Simulation summary

HSE06 predicts that OSc2Se2 in #62 has a calculated smallest direct gap of 2.37 eV, a volumetric mass density of 4.45 g/cm^3 and an E_hull (compound itself excluded from the hull) of 32 meV/atom. r2SCAN+D3(BJ) gives BeZnI3Br in P1 a formation enthalpy of -0.96 eV per atom.